{"compound": "Co3S4", "space_group": "Fd-3m", "method": "PBEsol", "conventional cell volume [Å³]": 765.8, "number of formula units Z": 8, "volume per atom [Å³]": 13.67}
{"compound": "CdPb2As2", "space_group": "R-3m", "method": "r2SCAN+rVV10", "volume of the conventional unit cell (hexagonal axes, 15 atoms) [Å³]": 396.1}
{"compound": "FeTa2Se6", "space_group": "No. 63", "method": "r2SCAN+rVV10", "cell volume V (Z = 4) [Å³]": 760.0}
{"compound": "NbRh", "space_group": "No. 194", "method": "PBEsol", "volume of the unit cell (4 atoms) [Å³]": 69.81}
{"compound": "NiAsP", "space_group": "P21/c", "method": "r²SCAN", "unit cell volume (12 atoms) [Å³]": 179.6, "volume per atom [Å³]": 14.97}
{"compound": "Mn5Si3-type Nb5Si3", "method": "PBE", "volume of the conventional unit cell [Å³]": 261.3, "number of atoms in the cell": 16, "volume per atom [Å³]": 16.33}
{"compound": "MnNiCu5", "space_group": "No. 8", "method": "PBEsol", "remark": "not the ground state", "volume of the conventional unit cell (14 atoms) [Å³]": 159.6}
{"compound": "Mg5Ag2In2", "space_group": "Cmce", "method": "r²SCAN", "unit-cell volume [Å³]": 799.9, "number of formula units Z": 4}
{"compound": "Mn2BN", "space_group": "No. 187", "method": "r²SCAN", "unit-cell volume (4 atoms) [Å³]": 31.72, "volume per atom [Å³]": 7.930}
{"compound": "Hg2P3Cl", "space_group": "C2/c", "method": "PBEsol", "unit cell volume (24 atoms) [Å³]": 518.0}
{"compound": "InGaScAlO6", "space_group": "No. 146", "method": "WC", "unit cell volume (hexagonal axes, 30 atoms) [Å³]": 321.1}
{"compound": "BaAl2TeI6", "space_group": "P1", "method": "r2SCAN+rVV10", "conventional cell volume [Å³]": 418.8, "number of formula units Z": 1}
{"compound": "IrPTe", "space_group": "Pmn21", "method": "r²SCAN", "volume of the unit cell [Å³]": 115.7, "number of atoms in the cell": 6}
{"compound": "chalcocyanite (CuSO4)", "method": "SCAN", "cell volume [Å³]": 268.3, "number of atoms in the cell": 24}
{"compound": "HfRuVSi2", "space_group": "I-4m2", "method": "HISS", "remark": "doubtful", "unit-cell volume (10 atoms) [Å³]": 151.8}
{"compound": "Mn3MoS8", "space_group": "No. 166", "method": "rVV10", "remark": "doubtful", "cell volume V (hexagonal axes) [Å³]": 671.0, "number of atoms in the cell": 36}
{"compound": "RuCo3Ni3", "space_group": "No. 107", "method": "SevenNet-0 (machine-learned potential)", "unit cell volume (14 atoms) [Å³]": 158.5}
{"compound": "Hf3TiN4", "space_group": "No. 11", "method": "r²SCAN", "unit cell volume [Å³]": 177.4, "number of formula units Z": 2}
{"compound": "GaAl4P5", "space_group": "Imm2", "method": "PET-MAD-S 1.6+D3(BJ) (machine-learned potential)", "volume of the conventional unit cell [Å³]": 403.6, "number of atoms in the cell": 20, "volume per atom [Å³]": 20.18}
{"compound": "CsKCa2Sb2", "space_group": "No. 99", "method": "r²SCAN", "volume of the unit cell [Å³]": 249.8, "number of formula units Z": 1, "volume per atom [Å³]": 41.63}
{"compound": "ordered Ge0.625Si0.375", "space_group": "No. 156", "method": "PET-OMAD-S (machine-learned potential)", "cell volume (8 atoms) [Å³]": 172.6, "volume per atom [Å³]": 21.57}
{"compound": "SbAs2S3I3", "space_group": "No. 4", "method": "r2SCAN+D4", "unit cell volume [Å³]": 569.7, "number of atoms in the cell": 18}
{"compound": "NiPd3Al4Pb4", "space_group": "P-43m", "method": "EAM (force field)", "cell volume (12 atoms) [Å³]": 277.3, "volume per atom [Å³]": 23.11}
{"compound": "Mg2Cu", "space_group": "No. 225", "method": "r²SCAN", "cell volume [Å³]": 241.8, "number of formula units Z": 4, "volume per atom [Å³]": 20.15}
{"compound": "Cs2TaCl6", "space_group": "No. 164", "method": "MS1", "unit cell volume [Å³]": 289.0, "number of atoms in the cell": 9, "volume per atom [Å³]": 32.11}
{"compound": "anti-NiAs-type NbN", "method": "PET-MAD-S 1.6 (machine-learned potential)", "cell volume V (4 atoms) [Å³]": 42.87, "volume per atom [Å³]": 10.72}
{"compound": "KCuCl2", "space_group": "No. 123", "method": "PBE", "conventional cell volume (Z = 1) [Å³]": 97.95}
{"compound": "SrPbF6", "space_group": "No. 148", "method": "r2SCAN0", "unit cell volume (hexagonal axes, 24 atoms) [Å³]": 505.7}
{"compound": "Rb2LiCrI6", "space_group": "No. 164", "method": "WC", "unit cell volume (Z = 1) [Å³]": 374.3}
{"compound": "B2 CoFe", "space_group": "Pm-3m", "method": "r²SCAN", "unit cell volume (Z = 1) [Å³]": 22.83}
{"compound": "TiMoReS6", "space_group": "No. 8", "method": "HSE06+D3(BJ)", "conventional cell volume [Å³]": 299.6, "number of atoms in the cell": 18, "volume per atom [Å³]": 16.65}
{"compound": "cubic Mg2Sn", "method": "r²SCAN", "cell volume [Å³]": 308.9, "number of formula units Z": 4}